Calculations on a neutral missing Tm atom (v_Tm) in Tm3PmNd4Se8 [R-3m] (Tm-rich) with r2SCAN+rVV10 yield a unrelaxed formation energy of 1.15 eV.
Calculations on VSe4 [C2/c] with r2SCAN+rVV10 and HSE06 yield a highest polar longitudinal frequency of 345 cm-1.
Calculations on In2Sc2P3F3 [C2] (-3% uniaxial strain along [010]) with r2SCAN yield a volume of 20.3 Å³ per atom.
With r2SCAN, we obtain for AuPtScY [F-43m] a wavelength (dip in reflectance) of 430 nm and a reflectance (dip in reflectance) of 21 %.
With r2SCAN, we obtain for strontium thioaluminate [I422] (+1.6% biaxial strain in the (110) plane, other dimensions held) a lowest optical phonon at the zone centre (negative if imaginary) of 61.47 cm⁻¹, a mean electronic relative permittivity of 4.154 and a long-wavelength refractive index (mean over directions) of 2.038.
With r2SCAN+U, we obtain for V2MgO4 [P1] a mean electron effective mass of 8.90 electron masses.
With r2SCAN, we obtain for Ca3Pt4Si2 [C2/m] a plasma frequency of 3.88 eV, a rms Fermi velocity of 4.83 ×10⁵ m/s, a resistivity times mean free path of 18.0 ×10⁻¹⁶ Ω m², a lowest plasma frequency of 2.04 eV, a highest plasma frequency of 5.00 eV and a resistivity times mean free path along best axis of 11.2 ×10⁻¹⁶ Ω m².
Calculations on SnAu8Cu2 [Cmmm] with r2SCAN yield a states at Fermi level with spin-orbit coupling of 0.30 per eV per atom.